NaYMnBr6 [P-31c, no. 163] | r²SCAN+U+rVV10 | hole mass (in the ab plane) 7.2 m_e
C16H14Cu2I2S2 [P-1] | r²SCAN+rVV10 | hole mass (at 16° from [1−10]) 17 m_e | hole mass (at 30° from [110]) 25 m_e